Calculated properties

Calculations on Fe$_5$Rh$_3$ (Cmmm) with DFT-r2SCAN yield a distance to the convex hull of 0.0 meV atom⁻¹, an atomization energy per atom of 5.17 eV atom⁻¹, a total density of states (TDOS) at E$_F$ of 0.28 per eV per atom, a Sommerfeld constant without mass enhancement of 5.20 mJ/(mol K²) and a mass density of 9.37 g/cc.